First-principles data

ScMoGa (Imma) was studied in DFT-r2SCAN, where its cell volume V equals 210.8 Å³ and its number of atoms in the cell equals 12. Within DFT-r2SCAN, pyrite-type platinum diphosphide (Pa-3) is found to have a cell volume V of 187.7 Å³ and a number of atoms in the cell of 12. Within DFT-PBE, TiGe (F-43m) is found to have a cell volume V (Z = 4) of 200.8 Å³. Zr3AgZn2 (P4/mmm) was studied in MACE-MPA-0 (machine-learned potential), where its cell volume V (Z = 1) equals 114.8 Å³ and its volume per atom equals 19.13 Å³. Within DFT-r2SCAN, Pb3SnSe2S2 (C2/m) is found to have a cell volume V (16 atoms) of 439.8 Å³. Within DFT-r2SCAN, Ca2Mg4Pd3Pt (Amm2) is found to have a cell volume V (20 atoms) of 414.4 Å³. Sn (elemental tin) (Pm-3m) was studied in DFT-PBE, where its cell volume V equals 29.31 Å³ and its number of atoms in the cell equals 1. Within WC, Na2PtS2 (Immm) is found to have a cell volume V (Z = 2) of 200.2 Å³. Within vdW-DF-cx, kesterite CZGeS (I-4) is found to have a cell volume V of 294.7 Å³ and a number of atoms in the cell of 16. AtBr3 (Cmc21) was studied in PET-MAD-S 1.6+D3(BJ) (machine-learned potential) (remark: doubtful: it relaxed to a cell whose proportions differ from the given one's by over 8%), where its cell volume V equals 577.5 Å³ and its number of formula units Z equals 4. gray elemental selenium was studied in DFT-r2SCAN, where its cell volume V equals 87.15 Å³ and its number of atoms in the cell equals 3. Within PET-OMAD-S (machine-learned potential), V5Pd (C2/m) is found to have a cell volume V of 158.1 Å³, a number of atoms in the cell of 12 and a volume per atom of 13.17 Å³. C11H15N3O3 (P21) was studied in r2SCAN+rVV10, where its cell volume V (64 atoms) equals 550.4 Å³. Within DFT-r2SCAN, InFe3Ir4O14 (R-3m) (remark: not the ground state; doubtful) is found to have a cell volume V (hexagonal axes, 66 atoms) of 703.4 Å³ and a volume per atom of 10.66 Å³. Rb2ZnGeSe4 (I-42m) was studied in PET-MAD-S 1.6 (machine-learned potential), where its cell volume V equals 454.3 Å³, its number of formula units Z equals 2 and its volume per atom equals 28.40 Å³. Pt2Al (Pnma) was studied in PET-MAD-S 1.6 (machine-learned potential), where its cell volume V equals 175.9 Å³ and its number of atoms in the cell equals 12. Pb2ZrTiO6 (I4mm) was studied in AM05, where its cell volume V (20 atoms) equals 269.0 Å³. Cu3Co5O8 (C2/m) was studied in PBE+U, where its cell volume V equals 324.2 Å³, its number of formula units Z equals 2 and its volume per atom equals 10.13 Å³. Within DFT-r2SCAN, AuSn2 (I4/mcm) is found to have a cell volume V (Z = 4) of 286.6 Å³ and a volume per atom of 23.88 Å³. AlGaS2Te (Cc) was studied in DFT-PBEsol, where its cell volume V equals 500.8 Å³ and its number of formula units Z equals 4. Within r2SCAN+U, TiWO2(PO4)2 (P21) is found to have a cell volume V (Z = 4) of 755.4 Å³. DyMoB4 (Pbam) was studied in PET-OMat-S (machine-learned potential), where its cell volume V (24 atoms) equals 253.9 Å³. Within PET-OMAD-S (machine-learned potential), NbW2MoSi8 (P2/m) is found to have a cell volume V of 163.2 Å³ and a number of atoms in the cell of 12. Within DFT-r2SCAN, DyMoO4Br (P-1) is found to have a cell volume V of 493.1 Å³, a number of formula units Z of 4 and a volume per atom of 17.61 Å³. Within r2SCAN+rVV10, SbAs3Se6 (P-1) is found to have a cell volume V (Z = 2) of 538.4 Å³ and a volume per atom of 26.92 Å³. Hf2OsB2 (P4/mbm) was studied in DFT-r2SCAN, where its cell volume V (Z = 2) equals 127.7 Å³. Within DFT-PBE, CaFe2HfO6 (R32) is found to have a cell volume V (hexagonal axes) of 319.8 Å³ and a number of formula units Z of 3. GaI2Br (P21/c) was studied in r2SCAN+D4, where its cell volume V equals 637.6 Å³ and its number of formula units Z equals 4. MoSn3S7Te (R3m) was studied in DFT-PBE, where its cell volume V (hexagonal axes, 36 atoms) equals 908.0 Å³. Within DFT-r2SCAN, Ni2Pd6B (Pmmm) is found to have a cell volume V of 119.9 Å³ and a number of formula units Z of 1. Within DFT-r2SCAN, RbHf2(AsO4)3 (R-3c) is found to have a cell volume V (hexagonal axes) of 1754 Å³ and a number of formula units Z of 6. Cs9In5Si7O26 (P1) was studied in r2SCANh, where its cell volume V equals 792.9 Å³, its number of formula units Z equals 1 and its volume per atom equals 16.87 Å³.